DFT results

- KPa₂P₃ [P3̄m1, No. 164]: r²SCAN unit cell volume 154.0 Å³, number of atoms in the cell 6
- ScAg₂ [I4/mmm, No. 139]: GGA-PBEsol unit cell volume (Z = 2) 108.1 Å³
- Na₂RuO₃ [C2/m, No. 12]: MACE-MPA-0 (machine-learned potential) unit cell volume 281.7 Å³, number of formula units Z 4
- InS (indium monosulfide) [C2/m, No. 12]: PET-OMat-S+D3(BJ) (machine-learned potential) unit cell volume 179.6 Å³, number of atoms in the cell 8
- Cr₅W₂ [I4/mmm, No. 139]: r²SCAN unit cell volume 177.9 Å³, number of atoms in the cell 14, volume per atom 12.71 Å³
- Mg₃HgS₃Te [Pmm2, No. 25]: GGA-PBEsol unit cell volume 203.0 Å³, number of atoms in the cell 8
- Dy2WO6 [C2/c]: r²SCAN unit cell volume 908.6 Å³, number of formula units Z 8
- Ba₂Pd₂Tl [Immm, No. 71]: r2SCAN+rVV10 unit cell volume (10 atoms) 279.0 Å³
- matlockite (PbFCl) [P4/nmm, No. 129]: LDA unit cell volume 115.3 Å³, number of atoms in the cell 6, volume per atom 19.21 Å³
- ZrNbO₃N [P2₁, No. 4]: r²SCAN unit cell volume (12 atoms) 136.1 Å³, volume per atom 11.34 Å³
- ScZnGaGe [Pmmm, No. 47]: r²SCAN unit cell volume 67.20 Å³, number of atoms in the cell 4
- TaMoCr₂C₂ [Pm, No. 6]: LDA unit cell volume 66.57 Å³, number of formula units Z 1, volume per atom 11.09 Å³